DFT results

When Pd(AsF6)2 (P-1) is calculated with r2SCAN+rVV10 and r2SCAN, the hole polaron coupling constant (Froehlich alpha) is 16.6 and the ⟨ħω_LO⟩ is 56 meV.

We ran r2SCAN + spin-orbit coupling on BiXeF9 (P-1, No. 2) and found that its valence-band spin splitting Δv is 0.00 meV, its valence-band linear Rashba/Dresselhaus spin-splitting coefficient is 0.00 eV Å, its spin splitting ΔCB is 0.00 meV and its k-linear conduction-band spin-splitting coefficient is 0.00 eV Å.

We ran r2SCAN+rVV10 on CsAuSe3 (C2/c, No. 15) and found that its electron effective mass m* is 0.41 m_e.

We ran MS1 on MoCr4Al (F-43m, No. 216) (uniaxial strain ε = +1.5% along [110]) and found that its volume is 12.6 Å³ per atom.

We ran r2SCAN+rVV10 on Cr2WSe5 (C2/m, No. 12) and found that its density is 6.84 g/cc, its E_compound − E_competing phases is 109 meV/atom, its cohesive energy of the solid is 4.32 eV per atom and its DOS at EF is 0.15 per eV per atom.

When hole transport in PtS4F (P-1, No. 2) is calculated with r2SCAN + spin-orbit coupling, the peak thermoelectric power factor per relaxation time at 300 K is 9.1 ×10¹⁰ W/(m K² s), the peak thermoelectric power factor per relaxation time at 600 K is 18 ×10¹⁰ W/(m K² s) and the peak thermoelectric power factor per relaxation time at 900 K is 24 ×10¹⁰ W/(m K² s).

When Mn3Co (Immm, No. 71) is calculated with DFT (r2SCAN), the C11 is 163 GPa, the C12 is 86.5 GPa, the C13 is 103 GPa, the C22 is 218 GPa, the C23 is 22.9 GPa and the C33 is 217 GPa.

When the neutral Y vacancy (12-fold site) in Y5AgCu2 (I4/mcm, No. 140) (32 atoms per supercell) is calculated with hybrid DFT (HSE06), the density of electronic states g(E) within roughly 0.4 eV on either side of the Fermi level is 0.939 states/eV per atom.

When Li2Ti2RhIrGa2 (P-4m2, No. 115) is calculated with DFT (r2SCAN), the magnetisation μ0M is 0.17 T and the spin polarization P at the Fermi energy is -30 %.

When CaLaPdZn (Amm2, No. 38) is calculated with DFT (r2SCAN), the ρλ along the worst axis is 19.5 ×10⁻¹⁶ Ω m².

We ran r2SCAN+rVV10 shifted to the HSE06 gap on C7H6ClN5Zn (Cc, No. 9) and found that its refractive index extrapolated to infinite wavelength is 1.73, its electronic contribution to the dielectric constant is 2.99, its refractive index at 589 nm is 1.76, its optical birefringence (λ → ∞) is 0.164, its 589 nm birefringence is 0.183 and its Abbe number is 30.

We ran r2SCAN + spin-orbit coupling on YAgSn2Se4 (P2/m) (remark: The undoped crystal's own electrons and holes change the coefficient by 10 μV/K or more up to 10¹⁸ per cm³ at 600 K and up to 10¹⁹ at 900 K, and the second set's often at heavier doping and lower temperature too. Those values hang on the gap, and on giving electrons and holes the same relaxation time. r2SCAN usually makes a gap too narrow. HSE06 gives these bands a gap of 0.90 eV) and found that its zero-doping Seebeck coefficient at 600 K in the third most conductive principal direction is 506 μV K⁻¹ and its zero-doping Seebeck coefficient at 900 K in the third most conductive principal direction is 379 μV K⁻¹.

We ran DFT (r2SCAN) on HfTaNi6 (P-6m2) and found that its bare conduction-electron plasma energy Ep is 3.11 eV, its minimum unscreened ħω_p over polarizations is 2.57 eV, its lowest-energy plasmon is 10.71 eV, its solar absorptance αs (opaque) is 41 %, its T_lum (film thickness 10 nm) is 12 % and its width of the energy range where the principal components of Re ε differ in sign is 0.11 eV.

We ran hybrid DFT (HSE06) on Ca4PNSe(0 0 1) surface (Cmcm, No. 63) (top layer a half layer of Ca, then Ca2PNSe, from the bulk band edges) and found that its conduction band minimum below the vacuum level is 0.61 eV.

We ran DFT (r2SCAN) on thallium(I) orthoborate (Tl3BO3) (P63/m, No. 176) and found that its theoretical direct gap Eg,dir with spin-orbit coupling included is 1.78 eV.

We ran r2SCAN+U on BaTm2NiO5 (Pnma, No. 62) (remark: 4f levels left out) and found that its convex hull distance ΔE_hull is 0.0 meV/atom, its density is 8.63 g/cc and its total magnetic moment μ_tot excluding 4f electrons is 0.00 μB per formula unit.

When KLaSi(CN2)4 (P21212, No. 18) is calculated with DFT (r2SCAN), the C44 is 17.2 GPa, the C55 is 11.2 GPa and the C66 is 33.8 GPa.

When Mg2FeO3 (Cm) is calculated with r2SCAN+U, the shortest Mg–O bond length is 2.07 angstrom and the shortest Fe–O bond length is 2.10 angstrom.

When Si substituting for Ge in Sc4Ge2O (I4/mmm) (1 in 10) is calculated with DFT (r2SCAN), the energy of substitution is 0.30 eV.

When the trigonal SiO2 (10-11)/tetragonal InGaAs2 (100) [zincblende (110)] interface, coincidence cell 2 is calculated with r2SCAN+rVV10, the minimum interfacial distance is 1.81 angstrom.

When Ta2RhAuCo2Cd2 (P-4m2, No. 115) ((110) biaxial strain, ε = +2%) is calculated with DFT-PBEsol, the lattice parameter a is 4.124 angstrom, the c is 14.65 angstrom, the density is 13.40 g/cc, the mean nearest-neighbor separation is 2.711 angstrom, the shortest center-to-vertex distance in the Co coordination polyhedron is 2.638 angstrom and the maximum distance from Co to its first-shell neighbors is 2.969 angstrom.

When Sc2AlN3 (C2/m, No. 12) is calculated with DFT-PBEsol, the lowest zone-center optical phonon frequency (negative if imaginary) is 162.0 1/cm.

We ran DFT (r2SCAN) on Y4GaAsS2 (P2/m) and found that its average partial charge on yttrium by Bader partitioning is 1.75 e, its average partial charge on gallium by Bader partitioning is -1.93 e, its average partial charge on arsenic by Bader partitioning is -1.91 e and its average partial charge on sulfur by Bader partitioning is -1.57 e.

We ran r2SCAN+rVV10 with HSE06 band edges on the rhombohedral CdCN2 (01-12)/tetragonal PdSe (110) interface and found that its barrier height for electrons going from the substrate to the film is 2.89 eV.

We ran r2SCAN+rVV10 on α-dilanthanum trisulfide(1 0 1) surface (top layer La (out of LaS), then S (out of LaS) and S, from the bulk band edges) and found that its conduction band minimum below the vacuum level is 3.48 eV.

We ran DFT (r2SCAN) on KAg3Te2(1 1 0) surface (C2/m, No. 12) (4.3-Å-thick slab) and found that its conduction band minimum below the vacuum level is 2.44 eV.

When lithium nitridoferrate(II) (Li4FeN2) (P-1, No. 2) is calculated with DFT (r2SCAN), the G is 25.6 GPa, the Young's modulus is 65.7 GPa, the Poisson's ratio σ is 0.28, the density is 2.21 g/cc, the incompressibility K is 48.8 GPa and the universal anisotropy index A^U is 1.9.

When CaV3O6 (C2/m, No. 12) is calculated with DFT (r2SCAN), the formation energy is -2.80 eV per atom.

We ran r2SCAN+rVV10 with HSE06 band edges on F-43m SiC(110) on R-3c NdAlO3(10-14) (remark: 4f levels left out) and found that its barrier height for holes going from the film to the substrate is 3.02 eV and its barrier height for electrons going from the substrate to the film is -0.437 eV.

When K2CdSiS4 (I-42m, No. 121) is calculated with PET-OMAD-S (machine-learned potential) (remark: without LO-TO splitting), the top zone-centre optical mode is 485 1/cm.

We ran HSE06 + spin-orbit coupling on hole transport in CsGa7 (R-3m, No. 166) and found that its 600 K Seebeck coefficient when doped to 1e+18 carriers per cubic centimeter is -44 μV K⁻¹, its 600 K Seebeck coefficient when doped to 1e+19 carriers per cubic centimeter is -44 μV K⁻¹, its 600 K Seebeck coefficient when doped to 1e+20 carriers per cubic centimeter is -44 μV K⁻¹ and its 600 K Seebeck coefficient when doped to 1e+21 carriers per cubic centimeter is 2 μV K⁻¹.

We ran DFT (r2SCAN) on Y6ZrO12 (R-3, No. 148) and found that its phonon contribution to the Helmholtz free energy (T = 50 K) is 59 meV/atom, its phonon contribution to the Helmholtz free energy (T = 100 K) is 57 meV/atom, its phonon contribution to the Helmholtz free energy (T = 200 K) is 48 meV/atom, its phonon contribution to the Helmholtz free energy (T = 298 K) is 31 meV/atom, its phonon contribution to the Helmholtz free energy (T = 600 K) is -58 meV/atom and its phonon contribution to the Helmholtz free energy (T = 1000 K) is -234 meV/atom.